With PBE+D3(BJ), we obtain for 2H-niobium disulfide a unit-cell volume (6 atoms) of 112.2 Å³ and a volume per atom of 18.71 Å³. Calculations on ordered Mg1.5Zn1.5Al2N4 (C2) with PET-OMAD-S+D3(BJ) (machine-learned potential) yield a unit-cell volume of 389.7 Å³, a number of atoms in the cell of 36 and a volume per atom of 10.83 Å³.